{"formula": "K2NaInAs2", "sg": "Ibam", "xc": "r2SCAN+rVV10", "minimum In–As interatomic distance [Å]": 2.72, "minimum Na–As interatomic distance [Å]": 2.97, "minimum K–As interatomic distance [Å]": 3.40}
{"formula": "crystalline W3Ag on amorphous HfO2 with 7 O/nm² between them", "xc": "r2SCAN with HSE06 band edges", "remark": "a learned potential made the glass; doubtful", "φBp [eV]": 3.275}
{"formula": "YAu2Cu3O6", "sg": "C2/m", "xc": "DFT (r2SCAN)", "electron effective mass [m0]": 1.27}
{"formula": "La6CoRuIn2", "sg": "Fm-3m", "xc": "DFT (r2SCAN)", "principal EFG component Vzz at the In site [×10²¹ V/m²]": 0.00}